First-principles data

Na2CaCl4 (space group C2/m) was studied in vdW-DF3-opt2, where its unit cell volume (14 atoms) equals 354.5 Å³.
Within GGA-PBEsol, BaCaGe4 (space group P6/mmm) is found to have a unit-cell volume of 148.7 Å³, a number of formula units Z of 1 and a volume per atom of 24.79 Å³.
MnNi6Ga5 (space group Cmmm) was studied in r²SCAN, where its cell volume equals 287.3 Å³ and its number of atoms in the cell equals 24.
Cd5Zn2S6Se (space group #160) was studied in PET-OMAD-S (machine-learned potential), where its unit cell volume (hexagonal axes) equals 990.4 Å³, its number of atoms in the cell equals 42 and its volume per atom equals 23.58 Å³.
Within r²SCAN, Mg2ScSbO6 (space group #146) is found to have a conventional cell volume (hexagonal axes) of 329.4 Å³ and a number of formula units Z of 3.
Within PET-OMAD-S (machine-learned potential), Ti3Nb (space group #221) is found to have a cell volume (Z = 1) of 67.73 Å³.
Within r²SCAN, Hf4IrRh3As4 (space group #215) is found to have a cell volume (Z = 1) of 221.4 Å³ and a volume per atom of 18.45 Å³.
VCoSi (space group #216) was studied in PET-OMat-S (machine-learned potential), where its cell volume V equals 159.3 Å³ and its number of formula units Z equals 4.
Ga4AsSb3 (space group #115) was studied in GGA-PBEsol (remark: doubtful: two programs disagree under PBEsol), where its unit cell volume equals 216.6 Å³ and its number of formula units Z equals 1.
Sc2Ge2Te5 (space group P-3m1) was studied in DFT-LDA, where its conventional cell volume equals 244.2 Å³ and its number of formula units Z equals 1.
Within GGA-PBEsol, CsCaH3 (space group #221) is found to have a cell volume of 93.42 Å³ and a number of formula units Z of 1.
Within MACE-MPA-0 (machine-learned potential), KCu2AuO2 (space group #44) is found to have a cell volume (Z = 2) of 230.0 Å³ and a volume per atom of 19.17 Å³.
Within HSE, Ba2HfS4 (space group #139) is found to have a unit cell volume of 385.6 Å³ and a number of atoms in the cell of 14.
Within GGA-PBEsol, Cu2IrGa (space group P4/mmm) is found to have a volume of the conventional unit cell of 50.65 Å³ and a number of formula units Z of 1.
SrYPtGa (space group #38) was studied in WC, where its volume of the conventional unit cell (Z = 2) equals 202.3 Å³ and its volume per atom equals 25.29 Å³.
Zr3TaC (space group #221) was studied in HISS, where its unit cell volume (Z = 1) equals 93.79 Å³.
V6C3O (space group #146) was studied in r²SCAN, where its unit-cell volume (hexagonal axes) equals 304.1 Å³, its number of formula units Z equals 3 and its volume per atom equals 10.14 Å³.
Within HSE, Cu2ZnGeSe2S2 (space group #5) is found to have a unit cell volume (16 atoms) of 326.9 Å³.
MnCoRhGe (space group #216) was studied in GGA-PBE, where its conventional cell volume (16 atoms) equals 208.3 Å³ and its volume per atom equals 13.02 Å³.
tetragonal TlSe was studied in B3LYP, where its cell volume (Z = 8) equals 524.0 Å³ and its volume per atom equals 32.75 Å³.
LaAg2Pb2 (space group #139) was studied in SCAN+rVV10, where its volume of the conventional unit cell (Z = 2) equals 257.0 Å³ and its volume per atom equals 25.70 Å³.
Within GGA-PBE, CrNb2N3 (space group #139) (remark: not the ground state) is found to have a unit cell volume (Z = 2) of 123.3 Å³ and a volume per atom of 10.27 Å³.
Cs2Ba2Mg3(CO3)6 (space group #148) was studied in HSE06+D3, where its unit cell volume (hexagonal axes, 93 atoms) equals 1236 Å³.
Nb6IrSn (space group Pm-3) was studied in GGA-PBEsol, where its volume of the unit cell equals 139.0 Å³ and its number of formula units Z equals 1.